DFT results

* rhodium bismuth antimonide Rh₂BiSb [P2₁/c]: DFT (r2SCAN) 4d-projected electron count per Rh site in the occupied bands 8.5, rhodium 4d band centre (filled states only, Fermi level at zero) -2.64 eV, 6s-projected electron count per Bi site in the occupied bands 1.7, bismuth 6s band centre (filled states only, Fermi level at zero) -11.50 eV, 6p-projected electron count per Bi site in the occupied bands 3.1, bismuth 6p band centre (filled states only, Fermi level at zero) -3.70 eV
* rubidium lithium hafnium sulfide RbLiHfS₃ [Cmcm]: hybrid DFT (HSE06) calculated electronic band gap 2.51 eV
* magnesium indium bromide MgIn₆Br₈ [R3̄]: r2SCAN+rVV10 EFG tensor eigenvalue V_zz for Mg 0.057 ×10²¹ V/m², Mg quadrupolar asymmetry parameter η_Q 0.00, size of the Mg NMR quadrupolar coupling C_Q 0.275 MHz, highest Mg NQR frequency 0.083 MHz, EFG tensor eigenvalue V_zz for In -4.26 ×10²¹ V/m², In quadrupolar asymmetry parameter η_Q 0.48
* Zr₆Mn₂Au intermetallic [Immm]: DFT (r2SCAN) ρλ figure of merit along the worst transport axis 34.1 ×10⁻¹⁶ Ω m², spin polarization of the current 27 %
* Pd(111) on AgI(111)A, fit 3: r2SCAN+rVV10 (remark: this method failed a lab check: work of separation) work of separation W_sep 1.02 J m-2
* Ta₂C(101̄0) on Ca₄Bi₂O(001): r2SCAN+rVV10 d_min (film–substrate) 2.70 Å, interface dipole Δ 0.316 eV
* HfTaAl₂ intermetallic [P4/mmm]: DFT (r2SCAN) imaginary part of the dielectric constant due to interband transitions at 0.5 eV 27, imaginary part of the dielectric constant due to interband transitions at 0.75 eV 36, imaginary part of the dielectric constant due to interband transitions at 1 eV 33, imaginary part of the dielectric constant due to interband transitions at 1.25 eV 26, imaginary part of the dielectric constant due to interband transitions at 1.5 eV 22, imaginary part of the dielectric constant due to interband transitions at 2 eV 17
* CaYRh2 [P4/mmm]: DFT-PBEsol average volume per atom 19.3 Å³ per atom
* TaSe2 [R-3m]: r2SCAN+rVV10 imaginary part of the dielectric constant due to interband transitions at 3 eV 2.7, imaginary part of the dielectric constant due to interband transitions at 5 eV 9.9
* Ga3NAs2 [P3m1], -1.2% biaxial strain in the (10-10) plane: MACE-MPA-0 (machine-learned potential) lowest zone-centre optic mode frequency (negative when imaginary) 54.53 cm-1
* I41/amd TiO2(112) on F-43m GaP(110), fit 2: r2SCAN+rVV10 work of separation W_sep 0.400 J m-2, d_min (film–substrate) 1.86 Å, interface dipole Δ -0.0296 eV
* Ge₂SiO₆ [P4₂/mnm], neon interstitial (Neᵢ): the study of a defect (r2SCAN, against HSE06's band edges) defect formation energy at mid-gap under the most favorable growth conditions 5.77 eV, formation energy of the interstitial with the Fermi level at midgap, referenced to the pure element 5.77 eV